Calculated properties

Ag2GeO3 in P212121, interstitial Ag, in equilibrium with the phases into which the crystal would decompose / r²SCAN with HSE06 band edges / formation energy in the 0 charge state with the Fermi level at the valence band maximum: 1.63 eV
monoclinic Cu<sub>2</sub>B<sub>2</sub>SeS<sub>3</sub> in C2, point defect Se<sub>B</sub>, at the defect's most favorable μ limit / r²SCAN with HSE06 band edges / formation energy in the -2 charge state with the Fermi level at the valence band maximum: 6.75 eV / formation energy in the -3 charge state with the Fermi level at the valence band maximum: 9.07 eV
orthorhombic BaGeOF<sub>4</sub> in Pbcm, point defect Sb<sub>Ge</sub>, at the defect's most favorable μ limit / r²SCAN with HSE06 band edges / formation energy in the +1 charge state with the Fermi level at the valence band maximum: -2.76 eV / formation energy in the -1 charge state with the Fermi level at the valence band maximum: 5.19 eV
monoclinic C<sub>10</sub>Cl<sub>8</sub> in P2<sub>1</sub>/c, point defect V<sub>C</sub>, position 4e, fractional coordinates 0.34, 0.06, 0.3, with the crystal's decomposition phases as atomic reservoirs / r²SCAN+rVV10 with HSE06 band edges / formation energy in the 0 charge state with the Fermi level at the valence band maximum: 1.62 eV / formation energy in the -1 charge state with the Fermi level at the valence band maximum: 2.90 eV / formation energy in the -2 charge state with the Fermi level at the valence band maximum: 6.01 eV
tetragonal AgZn<sub>2</sub>GaO<sub>4</sub> in I-42m, point defect Li<sub>Zn</sub>, host decomposition products as atomic reservoirs / r²SCAN with HSE06 band edges / formation energy in the 0 charge state with the Fermi level at the valence band maximum: 0.60 eV / formation energy in the -1 charge state with the Fermi level at the valence band maximum: 1.69 eV
tetragonal Li<sub>8</sub>N<sub>2</sub>Se in I4<sub>1</sub>md, point defect F<sub>Se</sub>, at the defect's most favorable μ limit / r²SCAN with HSE06 band edges / formation energy in the +1 charge state with the Fermi level at the valence band maximum: -0.47 eV / formation energy in the 0 charge state with the Fermi level at the valence band maximum: 1.30 eV / formation energy in the -1 charge state with the Fermi level at the valence band maximum: 3.90 eV
double perovskite La<sub>2</sub>MgTiO<sub>6</sub>, point defect Al<sub>Ti</sub>, at the defect's most favorable μ limit / r²SCAN with HSE06 band edges / formation energy in the -1 charge state with the Fermi level at the valence band maximum: 2.09 eV
arsenopyrite-type RuSbS, point defect H<sub>i</sub>, at the defect's most favorable μ limit / r²SCAN with HSE06 band edges / formation energy in the +1 charge state with the Fermi level at the valence band maximum: 0.74 eV / formation energy in the 0 charge state with the Fermi level at the valence band maximum: 1.97 eV / formation energy in the -1 charge state with the Fermi level at the valence band maximum: 3.27 eV
Fr2ZrW3O12 in C2, interstitial H, in the growth that favours it most / r²SCAN with HSE06 band edges (remark: further charges may be stable) / formation energy in the +1 charge state with the Fermi level at the valence band maximum: -2.28 eV / formation energy in the 0 charge state with the Fermi level at the valence band maximum: 1.19 eV
triclinic Sr<sub>5</sub>Mo<sub>2</sub>N<sub>7</sub> in P-1, point defect H<sub>i</sub>, at the defect's most favorable μ limit / r²SCAN with HSE06 band edges / formation energy in the +1 charge state with the Fermi level at the valence band maximum: 0.14 eV / formation energy in the -1 charge state with the Fermi level at the valence band maximum: 2.01 eV
monoclinic RbAg<sub>3</sub>S<sub>2</sub> in C2/m, vanadium substituting for silver, 4i site, fractional coordinates 0.4, 0, 0.35, growth regime where this defect forms most readily / r²SCAN with HSE06 band edges (remark: further charges may be stable) / formation energy in the +4 charge state with the Fermi level at the valence band maximum: 0.86 eV / formation energy in the +3 charge state with the Fermi level at the valence band maximum: 0.50 eV / formation energy in the +2 charge state with the Fermi level at the valence band maximum: 0.53 eV
monoclinic GaSe in C2/m, point defect Cl<sub>Se</sub>, 4i site, fractional coordinates 0.04, 0, 0.33, growth regime where this defect forms most readily / r²SCAN+rVV10 with HSE06 band edges / formation energy in the +1 charge state with the Fermi level at the valence band maximum: -0.19 eV / formation energy in the 0 charge state with the Fermi level at the valence band maximum: 1.46 eV / formation energy in the -1 charge state with the Fermi level at the valence band maximum: 2.85 eV / formation energy in the -2 charge state with the Fermi level at the valence band maximum: 5.38 eV / formation energy in the -3 charge state with the Fermi level at the valence band maximum: 7.42 eV
monoclinic LuBiO<sub>3</sub> in C2/c, point defect N<sub>O</sub>, 8f site at (0.08, 0.17, 0.08), most favorable growth conditions for the defect / r²SCAN with HSE06 band edges / formation energy in the +2 charge state with the Fermi level at the valence band maximum: 0.87 eV / formation energy in the 0 charge state with the Fermi level at the valence band maximum: 3.81 eV / formation energy in the -1 charge state with the Fermi level at the valence band maximum: 5.43 eV
monoclinic La<sub>2</sub>YRhO<sub>6</sub> in P2<sub>1</sub>/c, point defect N<sub>O</sub>, 4e position (0.37, 0.21, 0.06), grown under conditions most conducive to this defect / r²SCAN with HSE06 band edges / formation energy in the 0 charge state with the Fermi level at the valence band maximum: 3.37 eV / formation energy in the -1 charge state with the Fermi level at the valence band maximum: 4.94 eV
arsenopyrite-type RuSbTe, point defect I<sub>Te</sub>, at the defect's most favorable μ limit / r²SCAN with HSE06 band edges / formation energy in the +1 charge state with the Fermi level at the valence band maximum: 0.96 eV
Mg2SnSiP4 in I-4, As on Si's site, in the growth that favours it most / r²SCAN with HSE06 band edges / formation energy in the +1 charge state with the Fermi level at the valence band maximum: 0.14 eV / formation energy in the 0 charge state with the Fermi level at the valence band maximum: 1.74 eV / formation energy in the -1 charge state with the Fermi level at the valence band maximum: 3.75 eV
monoclinic Sn<sub>3</sub>O<sub>4</sub> in P2<sub>1</sub>/c, point defect V<sub>Sn</sub>, 4e position (0.33, 0.0, 0.71), grown under conditions most conducive to this defect / r²SCAN+rVV10 with HSE06 band edges (remark: further charges may be stable) / formation energy in the -2 charge state with the Fermi level at the valence band maximum: 6.16 eV
tilasite (CaMg(AsO<sub>4</sub>)F), point defect V<sub>O</sub>, 8f site at (0.18, 0.44, 0.92), most favorable growth conditions for the defect / r²SCAN with HSE06 band edges (remark: further charges may be stable) / formation energy in the +2 charge state with the Fermi level at the valence band maximum: -4.67 eV / formation energy in the +1 charge state with the Fermi level at the valence band maximum: -1.54 eV / formation energy in the 0 charge state with the Fermi level at the valence band maximum: 0.67 eV
monoclinic ZrO<sub>2</sub>, point defect B<sub>O</sub>, 4e position (0.43, 0.17, 0.66), grown under conditions most conducive to this defect / r²SCAN with HSE06 band edges (remark: further charges may be stable) / formation energy in the -3 charge state with the Fermi level at the valence band maximum: 18.25 eV